Calculated properties

Calculations on TaCoNiAl (R-3m) (2 + 2 superlattice) with PBEsol+DMFT yield an electronic heat capacity coefficient of 12.420 mJ/(mol K²).
Calculations on Ti$_{3}$CrCN (#38) with PBEsol+DMFT yield an electronic heat capacity coefficient of 14.358 mJ/(mol K²).
Calculations on TiSe (#62) (uniaxial [001] strain of -1.6%) with PBEsol+DMFT yield an electronic heat capacity coefficient of 3.124 mJ/(mol K²).
Calculations on FeNi$_{3}$S$_{4}$ (#215) with PBEsol+DMFT yield an electronic heat capacity coefficient of 33.040 mJ/(mol K²).
With PBEsol+DMFT, we obtain for Nb$_{2}$C (#164) (+2.4% shear deformation between [1$\bar{1}$00] and [11$\bar{2}$0]) an electronic heat capacity coefficient of 2.937 mJ/(mol K²). As measured, unstrained NbC0.5 (alloy, orthorhombic) has a Sommerfeld coefficient of 0.839 mJ/(mol K²).
With PBEsol+DMFT, we obtain for InVSe$_{2}$ (#187) (+1.5% shear deformation between [0001] and [1$\bar{1}$00]) an electronic heat capacity coefficient of 5.856 mJ/(mol K²).
With PBEsol+DMFT, we obtain for Co$_{3}$Ni (#166) (+3% (0001) biaxial strain) an electronic heat capacity coefficient of 64.72 mJ/(mol K²).
Calculations on a (100) slab of PdNiP (#129) (film 10.7 angstroms in thickness) with PBEsol+DMFT yield an electronic heat capacity coefficient of 2.415 mJ/(mol K²).